Computed values

Formula  Space group  Method  Remark  Magnetic moment per formula unit [μB]
Hf3Ti2Co2Pd13  C2/m  DFT-r2SCAN  the magnetic order is undecided  0.00